DFT results

Compound & Space group & System & measured & Theory & Remark & Result \\
\hline
ordered BaZr$_{0.5}$Ti$_{0.5}$O$_3$ & Fm$\bar{3}$m, No. 225 & under uniaxial strain of -1.5% in the [111] direction & - & r2SCAN0+SOC & - & calculated E$_g$ (direct) 4.882 eV \\
strontium palladium telluride SrPdTe & P$\bar{6}$m2, No. 187 & (11$\bar{2}$0) surface, film thickness 4.6 Å & - & sX-LDA & - & calculated E$_g$ (direct) 1.697 eV \\
RbSbTe2 & R3m & (11-20) surface, 8.9 Å film & - & DFT (PBEsol) & - & calculated E$_g$ (direct) 1.328 eV \\
ordered In$_{0.5}$Al$_{0.5}$Sb$_{0.5}$As$_{0.5}$ & Pmm2, No. 25 & lattice fixed to that of InGaSbAs & - & sX-LDA & - & calculated E$_g$ (direct) 0.586 eV \\
SrCaHf2O6 & P4/mmm & - & - & PBE0@PBE & - & calculated E$_g$ (direct) 6.611 eV \\
cesium lithium gold fluoride Cs$_2$LiAuF$_6$ & I4/mmm, No. 139 & strained +6.75% in shear between [110] and [001] & - & r2SCAN+D3(BJ) & - & calculated E$_g$ (direct) 2.322 eV \\
mercury gallium selenide HgGa$_2$Se$_2$ & R$\bar{3}$m, No. 166 & - & - & r2SCAN meta-GGA & - & calculated E$_g$ (direct) 1.603 eV \\
ordered Mg$_{0.5}$Hg$_{0.5}$S & R3m, No. 160 & at 1 gigapascals & - & r2SCAN meta-GGA & - & calculated E$_g$ (direct) 1.167 eV \\
ordered Cs$_{0.25}$K$_{0.75}$Cl$_2$F & I4/mmm, No. 139 & - & - & HSE06 hybrid DFT & - & calculated E$_g$ (direct) 4.307 eV; hole effective mass m$_h$* harmonically averaged over directions 2.486 m_0 \\
C10H20N6NiO8S2 & P-1 & at 0.5 GPa & - & HSE06+D3(BJ) & doubtful: the cell isn't fully relaxed & calculated E$_g$ (direct) 3.690 eV \\
LaF3 & P63/mmc & +2% uniaxial strain along [0001] & unstrained LaF3 (P-3c1): band gap = 9.7 eV & PBEsol+D3 & - & calculated E$_g$ (direct) 6.147 eV \\
CaLa2O4 & Cmcm & - & - & HSE06 hybrid DFT & - & calculated E$_g$ (direct) 4.189 eV \\